First-principles data

We ran HSE06 on LiAu2ZnAl (P3m1, trigonal) and found that its conventional cell volume is 85.37 Å³ and its number of atoms in the cell is 5.
We ran PBEsol on ScAl2BN4 (Pm, monoclinic) and found that its volume of the conventional unit cell (Z = 1) is 80.75 Å³.
We ran PBE on RbVCl3 (P6_3/mmc, hexagonal) and found that its unit cell volume (10 atoms) is 275.8 Å³ and its volume per atom is 27.58 Å³.
When NaCrF3 (Pnma, orthorhombic) is calculated with r2SCAN+U, the unit cell volume (Z = 4) is 253.0 Å³.
We ran r2SCAN+rVV10 on Ag3ThI2Br6 (C2/m, monoclinic) and found that its cell volume (Z = 2) is 749.3 Å³.
We ran PBEsol on InGa2 (I4/mmm) (remark: doubtful: the k-mesh, or the interpolation on it, may be too coarse) and found that its volume of the unit cell is 123.2 Å³ and its number of formula units Z is 2.
We ran SevenNet-l3i5 (machine-learned potential) on Zr4Si5Ge3 (Cm, monoclinic) and found that its conventional cell volume is 419.5 Å³, its number of atoms in the cell is 24 and its volume per atom is 17.48 Å³.
We ran LDA on Sn2AsF (Pmn2_1, orthorhombic) and found that its conventional cell volume is 191.7 Å³ and its number of formula units Z is 2.